VCa5O6 (No. 12) (-1% uniaxial strain parallel to [010]) was studied in GGA-PBEsol (remark: not the ground state), where its net magnetic moment μ equals 0.25 μB per atom.

a-Ge0.35As0.17Se0.48 was studied in r2SCAN+rVV10 (remark: a learned potential made the glass), where its average Born effective charge of As equals 0.14 e, its average Born effective charge of Ge equals 2.15 e and its average Born effective charge of Se equals -1.62 e.

NiSr4O5 (No. 83) was studied in r2SCAN+U, where its mass per unit volume equals 5.32 g/cm^3 and its formation energy ΔE_cp relative to the most competing phases equals 44 meV per atom.

Zr8GeSi7 (No. 2) was studied in r²SCAN, where its mean formation energy of a set of vacancies equals 2.24 eV.